DFT results

Calculations on Be2HfZrTe2 (space group P21/m) with r²SCAN+rVV10 yield a unit cell volume of 242.8 Å³ and a number of formula units Z of 2.